Simulation summary

| crystal | space group | functional | net magnetic moment per formula unit [μB] |
|---|---|---|---|
| CdPt3O6 | Cmmm | r²SCAN | 0.00 |
| B2 AuCd | Pm-3m | r²SCAN | 0.00 |